orthorhombic LaFeO₃(100) on top of cubic KCl(110) / r2SCAN+rVV10 / interfacial work of separation 0.496 J/m^2 / d_min (film–substrate) 2.68 Å / interface dipole 0.994 eV
orthorhombic perovskite-structured LaScO₃(100) with a CoAl(110) overlayer / r2SCAN+rVV10 (remark: this method failed a lab check: a work of adhesion's change between two substrates) / interfacial work of separation 1.48 J/m^2 / work of adhesion W_ad (at most 2γ_metal) 1.48 J/m^2 / contact angle θ 117 °
cubic ThSe(100) on top of hexagonal MoN(10-10) / r2SCAN+rVV10 / interfacial work of separation 2.91 J/m^2 / d_min (film–substrate) 2.46 Å / Φ(ThSe) − Φ(MoN) -1.38 eV
cubic FeCo(110) on top of InSe(0001) (P-6m2) / r2SCAN+rVV10 (remark: this method failed a lab check: work of separation) / interfacial work of separation 1.11 J/m^2
wurtzite-structured AlN(11−20) with an Au(001) overlayer / r2SCAN+rVV10 (remark: this method failed its lab check) / interfacial work of separation 1.45 J/m^2 / work of adhesion W_ad (at most 2γ_metal) 1.45 J/m^2 / contact angle θ 88 °
hexagonal MgB₂(10-11) on top of hexagonal WC(10-10) / r2SCAN+rVV10 / interfacial work of separation 3.72 J/m^2 / d_min (film–substrate) 1.55 Å / Φ(MgB₂) − Φ(WC) -1.86 eV
cubic Ni(100) on top of cubic AlP(100) / r2SCAN+rVV10 (remark: this method failed a lab check: work of separation) / interfacial work of separation 3.77 J/m^2
cubic ThSe(100) on top of hexagonal WC(10-10) / r2SCAN+rVV10 / interfacial work of separation 3.82 J/m^2 / d_min (film–substrate) 2.70 Å / Φ(ThSe) − Φ(WC) -2.62 eV